First-principles data

Within r2SCAN, Ca3 O1 Si1 (No. 74) is found to have a cell volume V of 417.7 Å³, a number of formula units Z of 4 and a volume per atom of 20.89 Å³. Within WC, As2 Ge1 K1 Na1 (No. 46) is found to have a cell volume V of 565.2 Å³ and a number of atoms in the cell of 20.